Simulation summary

We ran DFT (r2SCAN) on CsHfNaTe3 (C2/c, monoclinic) and found that its net magnetic moment is 0.00 μB per formula unit.